First-principles data

| Crystal | Symmetry | Case | Theory | Result |
|---|---|---|---|---|
| MoNb₂HfC₄ | C2/m | (010) surface plane, slab thickness = 7.9 Å | BEEF-vdW | theoretical band gap 0.00 eV |
| Ag₄TeSe₅ | P1̄ | - | r2SCAN+rVV10 | formation energy -0.03 eV/atom |